Calculated properties

When CoNiZr₂ (P2₁/m, #11) is calculated with PET-OMat-S (machine-learned potential), the K0 is 140 GPa.

We ran HSE06 + spin-orbit coupling on n-type conduction in BaCuS₂SeY (Cmcm, #63) and found that its maximum power factor per unit relaxation time (PF/τ) at 300 K is 3.8 ×10¹⁰ W/(m K² s), its maximum power factor per unit relaxation time (PF/τ) at 600 K is 11 ×10¹⁰ W/(m K² s) and its maximum power factor per unit relaxation time (PF/τ) at 900 K is 19 ×10¹⁰ W/(m K² s).

We ran HSE06 on Ba₃Gd₄O₉ (R3, #146) and found that its electronic part of the relative permittivity (εel) is 3.76, its refractive index (RI) is 1.94, its refractive index anisotropy (Δn) is 0.016, its below-gap reflectance is 0.102 and its electronic polarizability is 32.4 Å³ per formula unit.

When the BaCu₇HgIn₇O₁₆(010) surface (C2/m, #12) is calculated with r2SCAN, the surface energy is 0.8 J/m^2.